First-principles data

Within r²SCAN+rVV10, cubic LaPt₂(110)/cubic CdSe(110) is found to have a shortest distance across the interface of 2.66 Å and an interfacial dipole of -1.80 eV.

orthorhombic YGe₃(001)/cubic BAs(111)B was studied in r²SCAN+rVV10, where its shortest distance across the interface equals 2.00 Å and its interfacial dipole equals -1.14 eV.

Within r²SCAN+rVV10, tetragonal Ir₃Si(101)/tetragonal Sr₃SiO₅(110) is found to have a shortest distance across the interface of 1.67 Å and an interfacial dipole of 2.49 eV.

Within r²SCAN+rVV10, cubic ZrN(100)/cubic NaF(100), fit 2 is found to have a shortest distance across the interface of 2.71 Å and an interfacial dipole of 1.25 eV.

Pm-3n Mo3Ge(100) on I4/mmm Ba2ZrS4(001) was studied in r²SCAN+rVV10, where its shortest distance across the interface equals 2.56 Å and its interfacial dipole equals 1.73 eV.

rutile IrO₂(110)/rhombohedral Bi₂Te₂Se(0001) was studied in r²SCAN+rVV10, where its shortest distance across the interface equals 2.19 Å.

Within r²SCAN+rVV10, fcc Au(100)/cubic SnTe(100), fit 4 is found to have a shortest distance across the interface of 2.68 Å and an interfacial dipole of 0.819 eV.

I4/mcm Ni2B(110) on R-3c Al2O3(0001) was studied in r²SCAN+rVV10, where its shortest distance across the interface equals 2.13 Å and its interfacial dipole equals 0.517 eV.

D03 LaMg₃(111)/tetragonal MgF₂(100), fit 4 was studied in r²SCAN+rVV10, where its shortest distance across the interface equals 2.02 Å and its interfacial dipole equals -0.162 eV.

Fm-3m NiSi2(110) on Ia-3 Lu2O3(110) was studied in r²SCAN+rVV10, where its shortest distance across the interface equals 1.72 Å and its interfacial dipole equals 2.20 eV.

hexagonal CaIn₂P₂(0001)/cubic Ge(111) was studied in r²SCAN+rVV10, where its shortest distance across the interface equals 2.62 Å.

Fm-3m Ni(100) on I41md NbAs(001) was studied in r²SCAN+rVV10, where its shortest distance across the interface equals 2.60 Å.